## CaSb (space group P6_3/mmc)
r2SCAN+rVV10 results
remark: metallic, and in good metals electrons carry most of the heat
bulk modulus divided by modulus of rigidity: 1.81
vl: 4.21 km/s
S-wave velocity VS: 2.37 km/s
mean sound speed: 2.64 km/s
Debye characteristic temperature: 248 K
minimum lattice thermal conductivity: 0.49 W/mK

## ZnMnSnO4 (space group P4122)
r2SCAN+U results
magnitude of the Mn spin magnetic moment with spin-orbit coupling: 4.08 μ_B

## Ga6NiCe (0 0 1) surface (space group P4/mmm)
r²SCAN results
E_surf: 1.2 J/m²

## Ti2Mn4Al3 (space group P-3m1)
r²SCAN results
shear modulus G: 67 GPa
Young's modulus of elasticity: 161 GPa

## Rh2Mg3La2 (space group C2/m)
r²SCAN results
elastic constant C46: 0.4 GPa

## Fe3Cu/a-SiO2
r2SCAN with HSE06 band edges results
remark: a learned potential made the glass; doubtful
Schottky barrier to the valence band: 5.152 eV

## ZnxCd1−xSe (x = 0.25)/CdxMg1−xTe (x = 0.125) interface, (001) orientation, at the in-plane lattice constant of Cd0.125Mg0.875Se0.5Te0.5
HSE06 + SOC results
CBO (second layer − the first layer): 1.48 eV
VBO (first layer − the second layer): -0.139 eV
calculated Eg(first layer): 1.36 eV
calculated Eg(second layer): 2.70 eV

## CaAg2O4 (space group I41/a), C on O's site, in equilibrium with the phases into which the crystal would decompose
r2SCAN with HSE06 band edges results
energy of formation for net charge 0 with the electron chemical potential at the VBM: 7.68 eV

## Mn2Nb Laves phase
PBE results
remark: in its own antiferromagnetic order
net magnetization: 0.0 μB/atom

## Al2Pt3PdY2 (space group P3m1)
PBEsol + SOC results
plasma frequency along the a axis: 4.7 eV
plasma frequency ωp along c: 3.2 eV

## 2H-WS2 (space group P6_3/mmc)
r²SCAN results
mean ε∞: 10.70
average static dielectric constant: 10.7
mean polar phonon frequency: 47 meV
mean phonon frequency: 35 meV
observed: WS2 (3R, R3m): electronic permittivity = 6.8 (along c, from reflectance at 0.83 um, at liquid-nitrogen temperature)

## WTi3Sc4N8 (space group R-3m)
r²SCAN results
calculated density: 6.23 g cm⁻³
E_coh: 6.64 eV atom⁻¹
density of states at the Fermi energy: 0.35 per eV per atom

## ordered Pd4Te0.5S0.5 (space group P-4)
HSE06 results
calculated band gap Eg: 0.0 eV

## V2ZnMgBaO8 (space group Iba2)
r²SCAN results
O 2p electron count per atom (filled states): 5.0
occupied O 2p band center relative to the valence band maximum: -2.11 eV

## Ga4NiCo2Y (space group R-3m)
r²SCAN results
bulk modulus B: 111 GPa

## Bi2Te3 (space group Immm)
HSE06 results
calculated minimum direct energy gap: 0.24 eV
observed: Bi2Te3 (R-3m): smallest direct gap = 0.18 eV

## MoTa2Zr (space group Immm)
r²SCAN results
Zr 4d partial density of states at the Fermi level per eV per Zr atom: 0.70
Ta 5d partial density of states at the Fermi level per eV per Ta atom: 0.94
Mo 4d partial density of states at the Fermi level per eV per Mo atom: 0.70

## SnO (space group Pca2_1), 6 GPa
TPSS results
calculated band gap Eg: 1.1 eV
observed: SnO (P4/nmm) at ambient pressure: band gap = 0.7 eV

## Bi2Ba3Sb4 (space group C2/m)
HSE06 results
calculated energy gap including spin-orbit interaction: 0.00 eV

## ordered WSe1.5Te0.5 (space group P2/m), isolated sheet, 2 layers thick
r2SCAN+D3(BJ) results
reciprocal of the direction-averaged inverse hole effective mass: 0.992 mₑ

## HfY3Li3S8 (space group R-3m)
r2SCAN shifted to the HSE06 gap results
calculated absorption onset energy minus bandgap: 0.60 eV
threshold energy for direct absorption of 10 per micrometer: 3.74 eV
absorption coefficient at 589 nm from direct transitions: 0.00 per μm
photovoltaic efficiency limit of a 0.5 μm film from direct optical transitions: 3.3 %

## AuCu3Y2Ge4 (space group P-4m2)
r²SCAN results
spectral reflectance R(λ) at 450 nm: 55 %
spectral reflectance R(λ) at 550 nm: 53 %
spectral reflectance R(λ) at 633 nm: 55 %
spectral reflectance R(λ) at 650 nm: 55 %

## Ni6NbSb (space group Pmm2)
r²SCAN results
spectral reflectance R(λ) at 450 nm: 59 %
spectral reflectance R(λ) at 550 nm: 59 %
spectral reflectance R(λ) at 633 nm: 58 %
spectral reflectance R(λ) at 650 nm: 58 %

## LiMnP2O8 (space group P-1)
HSE06 results
calculated band gap Eg: 2.2 eV